DFT results

Q: What does DFT-r2SCAN give for CrTaO3F2 (Cmcm) (remark: another spin order may be lower)?
A: The net moment per formula unit is 3.00 μB.

Q: What does MGGAC give for CrCo2PdN (P4/mmm) (remark: another spin order may be lower)?
A: The net moment per formula unit is 6.64 μB.

Task: estimate the DFT-r2SCAN result for Co9NiH2 (cobalt nickel hydride) (P4/m, tetragonal).
Answer: net moment per formula unit 16.66 μB

Q: What does DFT-r2SCAN give for CsNaNbF6 (cesium sodium niobium fluoride) (P-31c, trigonal)?
A: The net moment per formula unit is 1.00 μB.

Q: What does MS2 give for NbCo3Ge2 (niobium cobalt germanide) (P63/mmc, hexagonal)?
A: The net moment per formula unit is 0.38 μB.

Task: estimate the DFT-r2SCAN result for NaSr2IrO6 (sodium strontium iridium oxide) (P21/c, monoclinic).
Answer: net moment per formula unit 0.00 μB

Task: estimate the DFT-r2SCAN result for CaPd2Sb (calcium palladium antimonide) (Fm-3m, cubic).
Answer: net moment per formula unit 0.00 μB

Task: estimate the TM result for MgFe2O3 (magnesium iron oxide) (Immm, orthorhombic) (remark: another spin order may be lower).
Answer: net moment per formula unit 8.00 μB